According to DFT (r2SCAN), orthorhombic K<sub>2</sub>GaB<sub>5</sub>O<sub>10</sub>·4H<sub>2</sub>O (#20) has a theoretical minimum direct energy gap of 5.53 eV.
At the r²SCAN+U level, Al2MoF9 (P-3m1) shows a Curie–Weiss θ of -4.7 K.
According to r²SCAN+rVV10, BaSb<sub>2</sub>O<sub>6</sub>(10-12) on AgCl(100) has a work of separation per unit area of 0.738 J/m², a minimum atom–atom distance between film and substrate of 2.23 angstrom and an interfacial dipole energy of 0.842 eV.
According to PET-OMAD-S (machine-learned potential), MgZn2S3 (P3m1) (at 0.5 GPa) has an average volume per atom of 20.1 A^3/atom.
At the DFT (r2SCAN) level, Ag2HgGeS2Te2 (C2) (-3% uniaxial strain along [010]) shows a lowest optical-branch frequency at the BZ center (negative for an imaginary mode) of 23.41 cm-1.
At the DFT (r2SCAN) level, fersmite (calcium metaniobate) (at 600 kelvin) shows a median mean free path Λ of thermal energy carriers of 8.1 nm, a median heat-carrier speed of 2.9 km s⁻¹ and a median phonon scattering time for heat-carrying modes of 2.8 ps.
According to r²SCAN+U, monoclinic SrCu<sub>2</sub>(TeO<sub>3</sub>)<sub>2</sub>Cl<sub>2</sub> (#4) has a theoretical E<sub>g</sub> of 1.91 eV.
At the hybrid DFT (HSE06) level, trigonal PdAuSb<sub>2</sub> (#164) shows a theoretical E<sub>g</sub> of 0.00 eV.
According to PBEsol+DMFT, a neutral Pt vacancy in tetragonal Nb<sub>6</sub>VPt (#139) (simulation box of 32 atoms) has a largest paramagnetic-state d-shell local moment at long times of 0.512 μ_B and a largest instantaneous d-shell magnetic moment of 1.950 μ_B.
At the DFT (r2SCAN) level, tetragonal La<sub>2</sub>MgPd<sub>3</sub>Sn<sub>4</sub> (#115) shows an electronic density of states N(E<sub>F</sub>) with SO coupling of 0.40 per eV per atom.
According to GLLB-SC, tetragonal strontium zirconate (at a pressure of 12 GPa) has an average electron effective mass of 0.77 mₑ.
According to hybrid DFT (HSE06), trigonal HgInI (#156) has a theoretical E<sub>g</sub> (with SOC) of 0.00 eV.
At the r²SCAN with HSE06 band edges level, an Yb/CdTe(110) Schottky junction (remark: this method failed a lab check: a barrier's change between two contacts on one III–V crystal; this method failed a lab check: a barrier's change between two nitrides or other such compounds on Si or Ge) shows an n-type SBH of -0.21 eV and a p-type SBH of 1.46 eV.
According to DFT (r2SCAN), SrCaCu2H6 (C2/c) has an electric field gradient V<sub>zz</sub> at Sr of 4.35 ×10²¹ V/m², an electric field gradient asymmetry η at the strontium nucleus of 0.32, an absolute value of the nuclear quadrupole coupling constant of strontium of 32.1 MHz, a highest-frequency Sr NQR line of 5.30 MHz, an electric field gradient V<sub>zz</sub> at Ca of 2.04 ×10²¹ V/m² and an electric field gradient asymmetry η at the calcium nucleus of 0.89.
At the DFT (r2SCAN) level, Nd2Fe15Al2 (R-3m) (remark: 4f moments left out) shows a max. atomic moment of 2.81 μ_B, a net magnetization of 1.58 T, an abs(P(E<sub>F</sub>)) of 59 % and an energy by which FM order is favored over the best competing order of 98 meV per magnetic atom.
As measured, KHF2 (I4/mcm) has a formation enthalpy of -927.7 kJ/mol, or -2.404 eV/atom (298.15 K). At the revPBE level, tetragonal potassium bifluoride shows a heat of formation of -2.18 eV per atom.